Simulation summary

PET-MAD-S 1.6 (machine-learned potential) gives HfZr4Zn [P4/mmm] a volume of the conventional unit cell of 129.9 Å³ and a number of atoms in the cell of 6.
r²SCAN gives Y$_3$PtAl$_3$Si$_2$ [P$\bar{6}$2m] a cell volume V of 173.8 Å³ and a number of atoms in the cell of 9.
r²SCAN predicts that MnNi$_7$As$_2$ [I4/mmm] has a cell volume V (Z = 2) of 248.2 Å³.
r²SCAN predicts that Cr$_2$Ga$_7$Ge [R$\bar{3}$m] has a cell volume V (hexagonal axes, 30 atoms) of 523.2 Å³ and a volume per atom of 17.44 Å³.